First-principles data

MnFeAs in P-62m | r2SCAN meta-GGA | elastic constant C11 157 GPa | elastic constant C12 54.1 GPa | elastic constant C13 52.0 GPa | elastic constant C33 131 GPa | elastic constant C44 46.2 GPa
CaS₆Sr₅ in C2/m | r²SCAN+rVV10 | electron DOS effective mass 1.0 m₀ | N_C (300 K) 2.6e+19 per cm³ | energy difference between the first and second conduction bands 0.62 eV | hole effective mass m_p* 0.93 m₀ | valence-band density-of-states effective mass 2.0 m₀ | effective density of states for holes at T = 300 K 7e+19 per cm³